DFT results

Within DFT-r2SCAN, monoclinic BiH2O5Ru (space group Cc, #9) is found to have a cell volume of 388.4 Å³ and a number of formula units Z of 4. trigonal K2Sb2Se6Sn (space group P-3, #147) was studied in r2SCAN+rVV10, where its unit cell volume (Z = 1) equals 333.2 Å³. monoclinic CN2Y6 (space group C2/m, #12) was studied in r2SCAN+rVV10, where its unit cell volume (Z = 2) equals 389.3 Å³. Within DFT-r2SCAN, monoclinic thallium hafnium molybdenum oxide (Tl8HfMo6O24) (space group C2/m, #12) is found to have a unit cell volume of 1388 Å³, a number of atoms in the cell of 78 and a volume per atom of 17.80 Å³. Within DFT-r2SCAN, tetragonal lead calcium zirconium oxide (PbCaZr2O6) (space group P4/mmm, #123) is found to have a cell volume V (Z = 1) of 141.3 Å³. Within DFT-PBE, cubic ZnGa2 intermetallic (space group Fm-3m, #225) is found to have a unit cell volume of 228.3 Å³ and a number of formula units Z of 4. NiNb4Se8 (space group P63/mmc) was studied in DFT-r2SCAN, where its cell volume equals 530.4 Å³ and its number of formula units Z equals 2. Within DFT-r2SCAN, Ta3NbCr8 (space group P3m1) is found to have a cell volume V (12 atoms) of 164.5 Å³. Within rVV10, rhombohedral BiS4SbSn (space group R3m, #160) is found to have a unit cell volume (hexagonal axes, 21 atoms) of 543.7 Å³. Within DFT-r2SCAN, monoclinic potassium lead chloride (KPb2Cl5) (space group P2_1/c, #14) (remark: it relaxed far from the starting structure) is found to have a cell volume V of 889.3 Å³ and a number of atoms in the cell of 32. Hf4SbAs2P (space group P-6m2) was studied in MACE-MPA-0 (machine-learned potential), where its unit cell volume equals 162.3 Å³ and its number of atoms in the cell equals 8. rhombohedral As3Ga7P3Sb (space group R3m, #160) was studied in DFT-PBEsol, where its volume of the unit cell (hexagonal axes, 42 atoms) equals 937.5 Å³. Within DFT-PBE, Sr2VI6 (space group R-3) is found to have a unit cell volume (hexagonal axes, 27 atoms) of 1273 Å³ and a volume per atom of 47.13 Å³. Within DFT-r2SCAN, rhombohedral lithium tantalum nitride (LiTaN2) (space group R-3m, #166) is found to have a unit cell volume (hexagonal axes, 12 atoms) of 124.9 Å³ and a volume per atom of 10.41 Å³. Within DFT-r2SCAN, tetragonal rubidium gold aluminum arsenide (Rb2AuAlAs2) (space group P4_2/m, #84) is found to have a cell volume of 367.1 Å³, a number of formula units Z of 2 and a volume per atom of 30.59 Å³. Within DFT-PBE, CaMg2 (space group P63/mmc) is found to have a cell volume (12 atoms) of 339.7 Å³ and a volume per atom of 28.31 Å³.